DFT results

Q: What does TASK give for defect chalcopyrite HgGa2Te4 in I-4?
A: The calculated Eg^dir − Eg (TASK) is 0.00 eV.

Task: estimate the TASK result for defect chalcopyrite HgGa2Se4 in I-4.
Answer: calculated Eg^dir − Eg (TASK) 0.00 eV

Task: estimate the TASK result for double perovskite Cs₂AgGaBr₆ in Fm3̄m, cubic.
Answer: calculated Eg^dir − Eg (TASK) 0.00 eV

Q: What does TASK give for rock-salt BaTe?
A: The calculated Eg^dir − Eg (TASK) is 0.35 eV.